Calculated properties

| Formula | Symmetry | Case | Method | Remark | Result |
|---|---|---|---|---|---|
| RhSF | P3m1 | N on S's site | r2SCAN+rVV10 with HSE06 band edges | - | emission width at 300 K (hole capture at charge -1) 0.42 eV |
| akimotoite (magnesium metasilicate) | - | Mg-site Yb | r2SCAN with HSE06 band edges | - | emission width at 300 K (hole capture at charge 0) 0.73 eV |
| orthorhombic GaNdBaO<sub>4</sub> | P2<sub>1</sub>2<sub>1</sub>2<sub>1</sub> | Ba vacancy defect | r2SCAN with HSE06 band edges | further charges may be stable | emission width at 300 K (electron capture at charge -1) 0.66 eV |
| triclinic TiMg<sub>4</sub>N<sub>4</sub> | P-1 | Ti-site Al | r2SCAN with HSE06 band edges | further charges may be stable | emission width at 300 K (electron capture at charge 0) 0.50 eV |
| Ag2InAlO4 | P-3m1 | In on Ag's site | r2SCAN with HSE06 band edges | further charges may be stable | emission width at 300 K (electron capture at charge +2) 0.38 eV |
| orthorhombic Na<sub>2</sub>UO<sub>9</sub>P<sub>2</sub> | Pna2<sub>1</sub> | native O interstitial | r2SCAN with HSE06 band edges | - | emission width at 300 K (hole capture at charge -2) 0.64 eV |
| InGa2Te3 | C2/m | N on Te's site, site 4i at 0.15 0 0.05 | r2SCAN+rVV10 with HSE06 band edges | - | emission width at 300 K (electron capture at charge 0) 0.27 eV |
| scheelite-type calcium molybdate | I4<sub>1</sub>/a | O-site Cl | HSE06 | further charges may be stable | emission width at 300 K (hole capture at charge 0) 0.71 eV |